Computed values

Within LDA, TaSe2H (space group Cm) is found to have a cell volume of 128.9 Å³ and a number of atoms in the cell of 8.

Within r2SCAN, Ga16Os7Zr6 (space group Fm-3m) is found to have a volume of the unit cell of 1888 Å³ and a number of atoms in the cell of 116.

Al4TeSeS2 (space group R3m) was studied in HSE06+D3(BJ), where its cell volume (hexagonal axes) equals 566.6 Å³, its number of formula units Z equals 3 and its volume per atom equals 23.61 Å³.

Within PBEsol, GaAl2BP4 (space group Imm2) is found to have a cell volume (Z = 2) of 288.0 Å³ and a volume per atom of 18.00 Å³.

CdS (space group P42/mnm) was studied in GAM, where its volume of the conventional unit cell equals 226.3 Å³, its number of atoms in the cell equals 8 and its volume per atom equals 28.28 Å³.

CuCo (space group P-6m2) was studied in PBEsol, where its volume of the unit cell equals 21.78 Å³ and its number of atoms in the cell equals 2.

Within r²SCAN+rVV10, GaPt2Zr2Sb (space group I-42d) is found to have a unit cell volume of 492.8 Å³, a number of atoms in the cell of 24 and a volume per atom of 20.53 Å³.

Within r2SCAN, PtAgSr6 (space group P-3) is found to have a conventional cell volume (24 atoms) of 1085 Å³.

Within PBEsol, Mn2WMgB4 (space group Pmmm) is found to have a unit cell volume (8 atoms) of 76.34 Å³.

Within r2SCAN, Bi3AuCo (space group P21/m) is found to have a cell volume (Z = 2) of 247.8 Å³.

B5N3PAs (space group Imm2) was studied in PET-MAD-S 1.6 (machine-learned potential), where its unit cell volume equals 165.3 Å³ and its number of atoms in the cell equals 20.

Sn3Ag4Te8 (space group R-3m) was studied in r²SCAN+rVV10, where its unit cell volume (hexagonal axes, 45 atoms) equals 1341 Å³ and its volume per atom equals 29.81 Å³.

Within PBEsol, SnZrPb2O6 (space group P4/mmm) is found to have a cell volume V (10 atoms) of 138.7 Å³.

Within rigid-ion Morse (force field), MgSc2SnO6 (space group Imm2) is found to have a unit cell volume of 239.9 Å³ and a number of formula units Z of 2.

Within r2SCAN, ErCoO3 (space group Pnma) is found to have a cell volume (Z = 4) of 200.0 Å³.

Within SevenNet-l3i5 (machine-learned potential), Os2SrO6 (space group P-31m) is found to have a cell volume V (9 atoms) of 129.5 Å³ and a volume per atom of 14.39 Å³.

Within r2SCAN, GaPS2Se2 (space group C2) is found to have a conventional cell volume (Z = 2) of 298.4 Å³.

Within PET-OMat-S (machine-learned potential), Fe2Sr3O6 (space group I4/mmm) is found to have a unit cell volume (Z = 2) of 315.9 Å³ and a volume per atom of 14.36 Å³.

SnPb7S6Se2 (space group C2/m) was studied in PET-OMAD-S (machine-learned potential), where its cell volume V (32 atoms) equals 835.4 Å³.

Within PBEsol, Al2CrNb3C2 (space group P3m1) is found to have a cell volume (Z = 1) of 107.8 Å³.

Within r2SCAN, MgNa2Ba (space group Fm-3m) is found to have a volume of the conventional unit cell (Z = 4) of 608.2 Å³.

Within GAM, Pt2CuAl (space group I4/mmm) is found to have a unit cell volume of 113.7 Å³ and a number of formula units Z of 2.

Within HSE06+D3, HgCl2 (space group Pnma) is found to have a cell volume of 324.7 Å³ and a number of formula units Z of 4.

Within LDA, orthorhombic CuTe is found to have a conventional cell volume (4 atoms) of 85.11 Å³.